* MoTiB2 (Pmc21): r2SCAN meta-GGA CIELAB lightness 77, a* value 2, b* 5, CIE 1976 a,b chroma 5
* Ti4AsTe5 (C2/m): r2SCAN meta-GGA CIELAB lightness 66, a* value 5, b* -4, CIE 1976 a,b chroma 7
* TcV5Si2 (P-4m2): r2SCAN meta-GGA CIELAB lightness 82, a* value -1, b* 0.00, CIE 1976 a,b chroma 1
* Pt2TbSi2 (I4/mmm): r2SCAN meta-GGA CIELAB lightness 76, a* value -3, b* 7, CIE 1976 a,b chroma 8
* Co8Nb (I4/mmm): r2SCAN meta-GGA CIELAB lightness 82, a* value 1, b* 0.00, CIE 1976 a,b chroma 1
* Ag5AuZn6 (Cmmm): r2SCAN meta-GGA CIELAB lightness 84, a* value 8, b* 7, CIE 1976 a,b chroma 11
* Ir4MoTi5 (P4/mmm): r2SCAN meta-GGA CIELAB lightness 78, a* value 0.00, b* 2, CIE 1976 a,b chroma 2
* GaLa2Si3 (Pmm2): r2SCAN meta-GGA CIELAB lightness 77, a* value 5, b* 11, CIE 1976 a,b chroma 12
* CaSr2SiO (P4/mmm): r2SCAN meta-GGA CIELAB lightness 65, a* value 1, b* -2, CIE 1976 a,b chroma 2
* Al2Ir2NiMnV2 (P-4m2): r2SCAN meta-GGA CIELAB lightness 76, a* value 0.00, b* 0.00, CIE 1976 a,b chroma 0.00
* AuNb8 (I4/mmm): r2SCAN meta-GGA CIELAB lightness 82, a* value 2, b* 5, CIE 1976 a,b chroma 5
* AgCu2SrSb2 (P-3m1): r2SCAN meta-GGA CIELAB lightness 69, a* value -4, b* -5, CIE 1976 a,b chroma 7
* Ni2SrSi (Pmmn): r2SCAN meta-GGA CIELAB lightness 78, a* value 1, b* 7, CIE 1976 a,b chroma 7
* In3GeO6 (Cmc21): r2SCAN meta-GGA CIELAB lightness 15, a* value 15, b* -18, CIE 1976 a,b chroma 23
* ZrAt2Br (Cmcm): r²SCAN+rVV10 CIELAB lightness 52, a* value 0.00, b* -13, CIE 1976 a,b chroma 13
* InIrSr (Pnma): r2SCAN meta-GGA CIELAB lightness 82, a* value -2, b* 3, CIE 1976 a,b chroma 3